DFT results

Compound	Space group	Method	Remark	Magnetization M [μB/atom]
Li2PtP	F-43m	GGA-PBEsol	-	0.0
Li3PrBi2	P-3m1	r²SCAN	4f moments left out	0.0
Rb₂PdAs₂	Cmcm	r²SCAN	-	0.0
LiMnFeO3	C222	PBE+U	-	0.0